DFT results

We ran r2SCAN+rVV10 on FeS2 (space group #122) (remark: the magnetic order is undecided) and found that its total magnetic moment is 0.00 μB per formula unit.
When PtCo3Al4 (space group #229) is calculated with PBEsol+SOC (remark: another spin order may be lower), the total spin moment is 1.29 μB per formula unit.
We ran r2SCAN on PtHfO4 (space group Imma) and found that its net moment is 0.00 μB/formula unit.
When Ni3Pt (space group #194) is calculated with r2SCAN, the total magnetic moment is 2.82 μB per formula unit.
When CrTe3 (space group #14) is calculated with r2SCAN (remark: the magnetic order is undecided), the magnetic moment is 3.0 μB/formula unit.
We ran r2SCAN+rVV10 on Sn2VO3(BO3) (space group #1) and found that its magnetic moment is 0.00 μB/formula unit.
We ran HSEsol on Li3TlO3 (space group #14) and found that its magnetic moment is 0.00 μB/formula unit.
When Ba6V2W2O17 (space group R3m) is calculated with r2SCAN, the net moment is 0.00 μB/formula unit.
We ran r2SCAN on Cs2PtGe3 (space group P-62m) and found that its magnetic moment is 0.00 μB per formula unit.
We ran r2SCAN+rVV10 on AgCd2AlS4 (space group I-42m) and found that its magnetic moment is 0.00 μB per formula unit.
When Mg8Pd (space group #139) is calculated with PBE, the total spin moment is 0.00 μB/formula unit.
We ran HSE06 on BeBCN3 (space group #176) and found that its magnetic moment is 0.00 μB per formula unit.
When Ir2SiO5 (space group #2) is calculated with HSE06, the net moment is 0.00 μB per formula unit.
We ran r2SCAN on Pd5Ga2O8 (space group #12) and found that its magnetic moment per formula unit is 0.00 μB.
We ran WC on Nb2Co (space group #139) (remark: another spin order may be lower) and found that its magnetic moment per formula unit is 0.62 μB.
When Tl2PtBrCl3 (space group #38) is calculated with r2SCAN+rVV10, the magnetic moment is 0.00 μB/formula unit.
When ScTaCN (space group #160) is calculated with r2SCAN, the net magnetic moment is 0.00 μB per formula unit.
We ran r2SCAN on Cs2TlICl4 (space group P4/mmm) and found that its total magnetic moment is 0.00 μB/formula unit.
When SrCeN2 (space group #166) is calculated with r2SCAN, the magnetic moment is 0.00 μB/formula unit.
When Cs2WO4 (space group Fd-3m) is calculated with r2SCAN, the total magnetic moment is 0.00 μB per formula unit.
We ran r2SCAN on TiSi2O6 (space group #5) and found that its total magnetic moment is 0.00 μB/formula unit.
We ran r2SCAN on orthorhombic MnCoSi (space group #62) and found that its magnetic moment is 3.97 μB/formula unit.
When Y12Co4H (space group #1) is calculated with r2SCAN, the net magnetic moment is 0.15 μB/formula unit.
When Fe5Si3 (space group Im-3m) is calculated with mBEEF, the magnetic moment is 4.0 μB/formula unit.